{"formula": "orthorhombic Ba2ScAlTe5", "sg": "Cmc21", "case": "temperature: 300 K", "xc": "r2SCAN+rVV10", "cubic anharmonic force as a percentage of the harmonic force at classical thermal displacements": 21, "four-phonon percentage of the total scattering rate of heat-carrying phonons": 9, "percentage contribution of tunneling to thermal conductivity": 8}
{"formula": "monoclinic K2BaSrI6", "sg": "C2/m", "xc": "PBEsol", "electron effective mass m* [m0]": 0.74}